| compound | space group | method | remark | result |
|---|---|---|---|---|
| Co3Sn2 | P4/mmm | optPBE-vdW | - | volume of the conventional unit cell 149.3 Å³; number of atoms in the cell 10 |
| CaY2AlO | P4/mmm | HISS | - | cell volume V 106.1 Å³; number of atoms in the cell 5; volume per atom 21.21 Å³ |
| SiSeF8 | P1 | r²SCAN+rVV10 | - | unit cell volume 283.8 Å³; number of atoms in the cell 20 |
| Hf2ZnAl3 | R-3m | DFT-PBEsol | - | volume of the conventional unit cell (hexagonal axes, 18 atoms) 298.2 Å³ |
| cubic perovskite PbTiO3 | - | DFT-PBE | - | volume of the conventional unit cell 62.41 Å³; number of atoms in the cell 5 |
| Li2RbPS4 | I-42m | DFT-PBEsol | - | volume of the unit cell (16 atoms) 349.6 Å³ |
| FePd8Ni2 | C2/m | DFT (r2SCAN) | - | unit-cell volume 310.2 Å³; number of atoms in the cell 22 |
| VFePt2 | Pmmn | DFT-PBEsol | doubtful | cell volume V 107.5 Å³; number of formula units Z 2 |
| PtSn4 | Ccce | N12 | - | unit cell volume 467.7 Å³; number of formula units Z 4; volume per atom 23.38 Å³ |
| Hf4Al3 | P6/mmm | DFT-PBEsol | - | cell volume (7 atoms) 130.6 Å³ |
| Mg3Cd3Te5S | P31m | DFT-PBE | - | unit cell volume (Z = 1) 398.4 Å³ |
| TaMoN2 | P6_3/mmc | MACE-MPA-0 (machine-learned potential) | - | volume of the unit cell 83.23 Å³; number of atoms in the cell 8 |
| Ge2Sc4Se3Te5 | R3m | optB88-vdW | - | volume of the unit cell (hexagonal axes) 1247 Å³; number of formula units Z 3 |
| SiH2ClI | Pna2_1 | r²SCAN+D3(BJ) | - | cell volume (40 atoms) 957.1 Å³ |
| Mg4SiGeO8 | P3m1 | r²SCAN-L | - | cell volume V 149.0 Å³; number of formula units Z 1 |
| Zn2Ga | P-3m1 | r²SCAN-L | - | cell volume 47.34 Å³; number of formula units Z 1 |
| Cu2HgSiO4 | P-3m1 | DFT-PBE | - | conventional cell volume 101.1 Å³; number of atoms in the cell 8; volume per atom 12.64 Å³ |
| Ta8Co | I4/mmm | DFT-PBEsol | - | unit cell volume 302.0 Å³; number of formula units Z 2; volume per atom 16.78 Å³ |
| Fe5Zn2Ga | I4/mmm | DFT (r2SCAN) | - | volume of the unit cell (Z = 2) 197.9 Å³ |
| MoSi2-type Ti2Pd | I4/mmm | DFT (r2SCAN) | - | conventional cell volume 95.56 Å³; number of formula units Z 2; volume per atom 15.93 Å³ |
| ordered Si0.5Ge0.5 | Cm | GFN1-xTB (tight binding) | - | volume of the conventional unit cell 463.0 Å³; number of atoms in the cell 20; volume per atom 23.15 Å³ |
| In17Mo2TcSbO36 | P1 | DFT (r2SCAN) | - | cell volume (Z = 1) 697.1 Å³ |
| Ba3OsN3 | P6_3/m | DFT (r2SCAN) | - | cell volume V (14 atoms) 325.4 Å³; volume per atom 23.24 Å³ |
| AgHg | Pm-3m | DFT-PBEsol | - | cell volume V (Z = 1) 37.69 Å³ |